Formula & Symmetry & Theory & Result \\
\hline
Na$_{2}$Li$_{4}$Mg$_{2}$O$_{5}$ & P4$_{2}$/mnm, #136 & r2SCAN+U & cell volume (Z = 2) 284.7 Å³ \\
hexagonal Co$_{3}$N & - & MACE-MPA-0 (machine-learned potential) & cell volume 75.36 Å³; number of formula units Z 2; volume per atom 9.420 Å³ \\
MnNi$_{3}$Ge$_{2}$ & P2$_{1}$/m, #11 & r2SCAN meta-GGA & cell volume 150.7 Å³; number of formula units Z 2 \\
ZrTaCSn & P-3m1 & r2SCAN meta-GGA & cell volume (Z = 2) 134.6 Å³ \\
Ba$_{2}$CuMgCr$_{2}$F$_{14}$ & C2/c, #15 & r2SCAN+U & cell volume 1036 Å³; number of atoms in the cell 80; volume per atom 12.95 Å³ \\
BaNiP & P6$_{3}$/mmc, #194 & GGA-PBE & cell volume 133.4 Å³; number of atoms in the cell 6 \\
KHg2InSe4 & I222 & vdW-DF3-opt2 & cell volume (Z = 2) 486.9 Å³ \\
MgTaRh$_{2}$ & Fm$\bar{3}$m, #225 & HSE06 hybrid DFT & cell volume 241.5 Å³; number of atoms in the cell 16 \\
Tl$_{5}$In$_{3}$C$_{6}$ & Pm, #6 & r2SCAN meta-GGA & cell volume 259.1 Å³; number of atoms in the cell 14 \\
TlSe-type TlS & - & HSE06 hybrid DFT & cell volume (16 atoms) 435.4 Å³ \\
Mo$_{3}$Pt$_{5}$ & Pbam, #55 & r2SCAN meta-GGA & cell volume 243.6 Å³; number of formula units Z 2 \\
Cd$_{5}$HgS$_{4}$Se$_{2}$ & P$\bar{3}$m1, #164 & HISS & cell volume (12 atoms) 252.5 Å³ \\